First-principles data

Formula; Symmetry; System; Functional; Sb isomer shift relative to InSb [mm/s]; Sb quadrupole interaction eQV_zz [mm/s]; Sb-site Vzz [×10²¹ V/m²]; EFG asymmetry parameter η at the Sb site
Ba4SbTe2I; P2/m; 121Sb Mössbauer spectrum; r2SCAN+rVV10; 1.07; -1.56; 3.56; 0.14
Zr2SbSe6; C2/m; 121Sb Mössbauer spectrum; r2SCAN+rVV10; -3.24; -2.35; 5.35; 0.12